DFT results

cubic TiAgCu₄ (F4̄3m, No. 216) by hybrid DFT (HSE06) -> Poisson's ratio (Hill average) 0.293, longitudinal speed of sound in a polycrystal 5.095 km/s, transverse speed of sound in a polycrystal 2.756 km/s, elastic Debye temperature 384.7 K
cubic Sr₃AuN (Pm3̄m, No. 221) by hybrid DFT (HSE06) -> Poisson's ratio (Hill average) 0.269, longitudinal speed of sound in a polycrystal 3.620 km/s, transverse speed of sound in a polycrystal 2.036 km/s, elastic Debye temperature 222.6 K
rhombohedral GdGa₃O₆ (R3, No. 146) by hybrid DFT (HSE06) -> Poisson's ratio (Hill average) 0.323, longitudinal speed of sound in a polycrystal 6.274 km/s, transverse speed of sound in a polycrystal 3.207 km/s, elastic Debye temperature 485.1 K
cubic Rb₂CaHgF₆ (Fm3̄m, No. 225) by DFT (r2SCAN) -> Poisson's ratio (Hill average) 0.347, longitudinal speed of sound in a polycrystal 4.200 km/s, transverse speed of sound in a polycrystal 2.031 km/s, elastic Debye temperature 257.9 K
cubic PdGa (Pm3̄m, No. 221) by hybrid DFT (HSE06) -> Poisson's ratio (Hill average) 0.402, longitudinal speed of sound in a polycrystal 4.324 km/s, transverse speed of sound in a polycrystal 1.750 km/s, elastic Debye temperature 241.0 K